La2PdGa3 [Fmmm] was studied in r²SCAN, where its bare Drude plasma energy equals 2.91 eV, its minimum unscreened plasma energy over polarizations equals 2.72 eV, its lowest plasmon energy equals 12.66 eV, its absorptance averaged over the solar spectrum in the opaque limit equals 47 %, its daylight transmission at 10 nm thickness equals 35 % and its hyperbolic window width equals 0.00 eV.